Computed values

Task: estimate the DFT-PBEsol result for Lu6SeS12 (space group R-3, No. 148).
Answer: unit cell volume (hexagonal axes, 57 atoms) 1223 Å³ and volume per atom 21.46 Å³

Q: What does DFT-r2SCAN give for Cs2NaInCl6 (space group Fm-3m, No. 225)?
A: The unit cell volume (Z = 4) is 1183 Å³ and the volume per atom is 29.57 Å³.

Q: What does DFT-r2SCAN give for Y2RuZn6 (space group P-3m1, No. 164)?
A: The unit cell volume (9 atoms) is 156.5 Å³.

Task: estimate the r2SCAN+D3(BJ)+SOC result for 3R-WS2 (space group R3m, No. 160).
Answer: unit cell volume (hexagonal axes) 161.6 Å³, number of atoms in the cell 9 and volume per atom 17.95 Å³

Task: estimate the PET-OMat-S (machine-learned potential) result for delafossite PtCoO2.
Answer: unit cell volume (hexagonal axes) 125.9 Å³, number of formula units Z 3 and volume per atom 10.49 Å³

Task: estimate the DFT-r2SCAN result for Rh3IrO6 (space group R3, No. 146).
Answer: unit cell volume (hexagonal axes) 320.7 Å³ and number of atoms in the cell 30

Task: estimate the MS-PBEl result for CoNiAl4 (space group P4/mmm, No. 123).
Answer: unit cell volume 89.80 Å³ and number of atoms in the cell 6

Task: estimate the DFT-PBEsol result for TiSeTe (space group P3m1, No. 156).
Answer: unit cell volume 69.91 Å³, number of atoms in the cell 3 and volume per atom 23.30 Å³

Q: What does DFT-PBE give for LiCaF3 (space group Cmcm, No. 63)?
A: The unit cell volume is 264.7 Å³, the number of formula units Z is 4 and the volume per atom is 13.24 Å³.

Q: What does PBEsol+D3(BJ) give for Hg2SnSiAs4 (space group I-4, No. 82)?
A: The unit cell volume is 410.3 Å³ and the number of formula units Z is 2.

Task: estimate the DFT-PBEsol result for AgSeO2F (space group P21/m, No. 11).
Answer: unit cell volume (Z = 2) 151.7 Å³ and volume per atom 15.17 Å³

Task: estimate the optB86b-vdW result for HfBeSi (space group Pmmm, No. 47).
Answer: unit cell volume 84.66 Å³, number of atoms in the cell 6 and volume per atom 14.11 Å³

Q: What does DFT-PBE give for SrPbPI (space group Pmm2, No. 25)?
A: The unit cell volume (Z = 1) is 181.7 Å³.

Task: estimate the r2SCAN+rVV10 result for La4Pt2I3 (space group P-3m1, No. 164).
Answer: unit cell volume 306.2 Å³ and number of formula units Z 1

Task: estimate the DFT-HSE06 result for Fr4K2ICl5 (space group P-3m1).
Answer: unit cell volume (12 atoms) 522.6 Å³

Task: estimate the r2SCAN+rVV10 result for C7H12N4O3S (space group P21, No. 4).
Answer: unit cell volume 484.4 Å³, number of formula units Z 2 and volume per atom 8.970 Å³

Task: estimate the PET-MAD-S 1.6 (machine-learned potential) result for Cu2PbO2 (space group C2/c, No. 15).
Answer: unit cell volume 299.1 Å³ and number of formula units Z 4

Task: estimate the DFT-r2SCAN result for Ca3IrO6 (space group R-3, No. 148).
Answer: unit cell volume (hexagonal axes, Z = 6) 828.6 Å³

Task: estimate the PET-MAD-S 1.6 (machine-learned potential) result for Ag2O (space group R-3m, No. 166).
Answer: unit cell volume (hexagonal axes) 255.2 Å³ and number of formula units Z 6

Q: What does DFT-PBEsol give for Y5CuTe4 (space group I4/m, No. 87)?
A: The unit cell volume (Z = 2) is 541.6 Å³ and the volume per atom is 27.08 Å³.

Q: What does SG4 give for Sr4Al3Ga3 (space group Amm2, No. 38)?
A: The unit cell volume is 565.6 Å³ and the number of formula units Z is 2.

Task: estimate the r2SCAN+U result for BiW7(P2O7)8 (space group P-1).
Answer: unit cell volume 1066 Å³, number of formula units Z 1 and volume per atom 13.32 Å³

Q: What does MACE-MPA-0 (machine-learned potential) give for Fe4AsP3Te4 (space group P1, No. 1)?
A: The unit cell volume (Z = 1) is 199.9 Å³ and the volume per atom is 16.65 Å³.

Q: What does DFT-r2SCAN give for LaGa2 (space group P6/mmm, No. 191)?
A: The unit cell volume (3 atoms) is 72.02 Å³ and the volume per atom is 24.01 Å³.

Task: estimate the r2SCAN+SOC result for ZrTaHf6 (space group Amm2, No. 38).
Answer: unit cell volume 349.4 Å³ and number of atoms in the cell 16

Q: What does r2SCAN+rVV10 give for Cs4CdSb4As10 (space group C2)?
A: The unit cell volume is 1514 Å³ and the number of atoms in the cell is 38.

Q: What does DFT-PBEsol give for Mg4LaAl3 (space group P4/mmm)?
A: The unit cell volume is 189.1 Å³ and the number of atoms in the cell is 8.

Q: What does DFT-PBEsol give for MnFe3P4 (space group Pmm2)?
A: The unit cell volume (8 atoms) is 87.65 Å³.

Q: What does r2SCAN+rVV10 give for La3MgBi5 (space group P63/mcm, No. 193)?
A: The unit cell volume is 544.5 Å³ and the number of formula units Z is 2.

Q: What does PET-OMAD-S (machine-learned potential) give for Ga2AlB2P5 (space group R3m, No. 160)?
A: The unit cell volume (hexagonal axes, Z = 3) is 496.4 Å³.

Q: What does PET-MAD-S 1.6 (machine-learned potential) give for PtSeTe (space group P3m1, No. 156) (remark: doubtful: it relaxed to a cell whose proportions differ from the given one's by over 8%)?
A: The unit cell volume is 72.39 Å³ and the number of atoms in the cell is 3.

Q: What does PBE+D3(BJ) give for NbMoS2Se2 (space group P3m1, No. 156)?
A: The unit cell volume (6 atoms) is 114.5 Å³.